* Li2CuFeO4 in P21/m: r2SCAN+U net magnetic moment 3.00 μB per formula unit
* ScIrFeB$_2$ in #119: DFT (r2SCAN) (remark: another spin order may be lower) net moment 2.29 μB/formula unit
* CdZnO2 in P3m1: hybrid DFT (HSE06) total magnetic moment 0.00 μB/formula unit
* Ba$_3$ZrRuO$_7$ in #107: DFT (r2SCAN) (remark: the magnetic order is undecided) net magnetic moment 2.18 μB/formula unit
* La2Al3Ge4 in Cmce: DFT (r2SCAN) total magnetic moment per formula unit 0.00 μB
* CsBaInI$_4$ in #19: DFT (r2SCAN) magnetic moment per formula unit 0.00 μB
* Sm$_2$(CN$_2$)$_3$ in #12: DFT (r2SCAN) (remark: 4f moments left out) total spin moment 0.00 μB per formula unit
* RuPd$_3$Co$_2$ in #156: DFT (LDA) (remark: another spin order may be lower) magnetic moment 3.62 μB per formula unit
* Tm2Pt in Pnma: DFT (r2SCAN) (remark: 4f moments left out) total spin moment 0.00 μB/formula unit
* Sr$_4$Ni$_3$O$_9$ in #150: r2SCAN+U total magnetic moment 0.67 μB per formula unit
* defect chalcopyrite HgIn$_2$Te$_4$: r2SCAN+rVV10 total magnetic moment 0.00 μB per formula unit
* CeTi$_2$Ga$_2$Sb in #99: DFT (PBEsol) (remark: another spin order may be lower) total spin moment per formula unit 0.80 μB
* TiRuO$_3$ in #166: AM05+U+SOC total spin moment 0.01 μB per formula unit
* half-Heusler YNiBi: r2SCAN+rVV10 net moment 0.00 μB/formula unit
* CsBr2Cl in Pmma: r2SCAN+rVV10 magnetic moment 0.00 μB per formula unit
* SrNdV2O5 in P4/mmm: hybrid DFT (HSE06) (remark: doubtful; another spin order may be lower) total magnetic moment per formula unit 8.00 μB
* RhVCl$_6$ in #43: DFT (PBE) net moment per formula unit 0.00 μB
* LaMnO$_3$ in #127: DFT (PBEsol) magnetic moment 3.56 μB per formula unit
* monoclinic Ag3RuF7 in Cm: DFT (LDA) (remark: other calculations of this phase find no net moment) net magnetisation per formula unit 2.00 Bohr magnetons
* ZrVBi$_3$Sb in #58: DFT (PBE) (remark: another spin order may be lower) magnetic moment per formula unit 1.28 μB
* D019 MoCo3 in P63/mmc: hybrid DFT (HSE06) (remark: doubtful; other calculations of this phase find no net moment) total magnetic moment 2.46 μB per formula unit
* La$_6$P$_2$Se$_3$S in #12: DFT (r2SCAN) total magnetic moment per formula unit 0.00 μB
* NaMnVF$_7$ in #9: r2SCAN+U (remark: the magnetic order is undecided) total magnetic moment 0.00 μB per formula unit
* Cu2YMnSe4 in I-42m: AM05 (remark: another spin order may be lower) total magnetic moment per formula unit 4.00 μB
* UNiPN in #129: DFT (r2SCAN) total magnetic moment 0.00 μB/formula unit
* Na2PuSnTe4 in P2/m: r2SCAN+rVV10 net magnetic moment 0.10 μB/formula unit
* Sc$_5$AsSe$_4$ in #87: r2SCAN+rVV10 net magnetic moment 0.00 μB/formula unit
* YNiRuGe$_2$ in #119: DFT (r2SCAN) total magnetic moment per formula unit 0.00 μB
* Ca5PtCd2 in Fmmm: DFT (r2SCAN) magnetic moment 0.00 μB per formula unit
* RhO$_2$F$_6$ in #2: PBEsol+SOC (remark: another spin order may be lower) magnetic moment per formula unit 0.97 μB
* Fe$_3$Al in #123: DFT (r2SCAN) net magnetic moment 7.43 μB per formula unit
* Hf$_5$CoZn$_4$ in #123: DFT (r2SCAN) total magnetic moment 1.35 μB per formula unit